CoY$_3$B$_7$ [Cmcm] by r²SCAN → resistivity times mean free path along worst axis 79.8 ×10⁻¹⁶ Ω m²
Ga$_4$Co$_5$Mo [P4/mmm] by r²SCAN → resistivity times mean free path along worst axis 42.9 ×10⁻¹⁶ Ω m², spin polarisation of current 0.0 %
AlZnZrSc [P4mm] by r²SCAN → resistivity times mean free path along worst axis 55.5 ×10⁻¹⁶ Ω m², spin polarisation of current -14 %
Rh$_3$Sr$_2$As$_4$ [P4mm] by r²SCAN → resistivity times mean free path along worst axis 294 ×10⁻¹⁶ Ω m²
Mn$_5$Ba$_2$Ge$_4$ [C2/m] by r²SCAN → resistivity times mean free path along worst axis 137 ×10⁻¹⁶ Ω m², spin polarisation of current 3 %
FeCrY$_2$ [R3m] by r²SCAN → resistivity times mean free path along worst axis 451 ×10⁻¹⁶ Ω m²
Zr2ZnB2 [Cmmm] by r²SCAN → resistivity times mean free path along worst axis 26.4 ×10⁻¹⁶ Ω m²
Pt$_5$MgAs [P4/mmm] by r²SCAN → resistivity times mean free path along worst axis 18.6 ×10⁻¹⁶ Ω m²
Ga$_4$Au$_3$RhLa$_2$ [P-4m2] by r²SCAN → resistivity times mean free path along worst axis 73.4 ×10⁻¹⁶ Ω m²
Nb$_3$Ag$_2$AsS$_6$ [Amm2] by r²SCAN → resistivity times mean free path along worst axis 58.4 ×10⁻¹⁶ Ω m²
Mg$_2$ScLa [P4/mmm] by r²SCAN → resistivity times mean free path along worst axis 17.6 ×10⁻¹⁶ Ω m², spin polarisation of current 9 %
Al$_4$IrEuSi$_2$ [P4/mmm] by r²SCAN → resistivity times mean free path along worst axis 35.9 ×10⁻¹⁶ Ω m²
ReOBr$_4$ [I4/m] by r²SCAN+rVV10 → resistivity times mean free path along worst axis 135 ×10⁻¹⁶ Ω m², spin polarisation of current 100 %
Sc$_5$SbTe$_4$ [I4/m] by r²SCAN+rVV10 → resistivity times mean free path along worst axis 14.6 ×10⁻¹⁶ Ω m²
Al$_2$In$_2$Au$_6$Sr [C2/m] by r²SCAN → resistivity times mean free path along worst axis 21.6 ×10⁻¹⁶ Ω m²
In$_7$Pd$_2$Sc [I4/mmm] by r²SCAN → resistivity times mean free path along worst axis 27.0 ×10⁻¹⁶ Ω m²